Computed values

[PET-MAD-S 1.6+D3(BJ) (machine-learned potential)] indium phosphide (InP), at a pressure of 3 GPa: average κ_L at 300 K = 60.67 W/m-K, lattice thermal conductivity (κ_xx + κ_yy + κ_zz)/3 at 300 K with one isotope per element = 61.29 W/m-K; vs experiment: InP (zincblende, F-43m) at ambient pressure: thermal conductivity 0.7 W/(cm K) (300 K)
[PET-OMAD-S (machine-learned potential)] calcium selenide (CaSe) in P6₃/mmc, no. 194: G_H = 10.20 GPa, E_Hill = 28.12 GPa, VRH Poisson's ratio = 0.379